Magnéli phase V4O7 by r2SCAN+U → stiffness coefficient c44 92.9 GPa, stiffness coefficient c55 107 GPa, stiffness coefficient c66 84.0 GPa, stiffness coefficient c14 -10.2 GPa, stiffness coefficient c15 -27.0 GPa, stiffness coefficient c16 -15.8 GPa